| Formula | Space group | Method | Remark | Result |
|---|---|---|---|---|
| LuO$_{3}$Y | #10 | SCAN | - | cell volume V 130.4 Å³; number of formula units Z 2 |
| InGeS | R-3m | r²SCAN+rVV10 | - | cell volume V (hexagonal axes) 455.0 Å³; number of formula units Z 6 |
| HgPbS$_{4}$Zn$_{2}$ | #160 | MACE-MPA-0 (machine-learned potential) | - | cell volume V (hexagonal axes) 602.4 Å³; number of formula units Z 3 |
| SnSi6C | Pm | SOGGA11 | - | cell volume V 146.5 Å³; number of formula units Z 1 |
| Ba$_{5}$OSb$_{2}$Se | #123 | DFT (PBEsol) | - | cell volume V (9 atoms) 322.3 Å³; volume per atom 35.81 Å³ |
| Al$_{5}$W$_{2}$ | #127 | DFT (PBEsol) | - | cell volume V (14 atoms) 225.4 Å³ |
| Cd$_{3}$MgS$_{4}$ | #121 | AM05 | - | cell volume V 394.5 Å³; number of formula units Z 2; volume per atom 24.65 Å³ |
| Mo$_{4}$Na$_{4}$O$_{16}$Pu | #88 | r2SCAN meta-GGA | - | cell volume V (Z = 4) 1495 Å³ |
| chalcopyrite As$_{2}$GeZn | #122 | r²SCAN-L | - | cell volume V (16 atoms) 365.1 Å³ |
| Co2TiWO8 | Amm2 | DFT (PBE) | not the ground state | cell volume V 317.0 Å³; number of atoms in the cell 24 |
| CuAu5In2 | Pmm2 | MACE-MPA-0 (machine-learned potential) | - | cell volume V (8 atoms) 146.4 Å³; volume per atom 18.31 Å³ |
| Al$_{5}$As$_{2}$GaPSb$_{3}$ | #8 | r2SCAN meta-GGA | - | cell volume V 613.1 Å³; number of atoms in the cell 24; volume per atom 25.55 Å³ |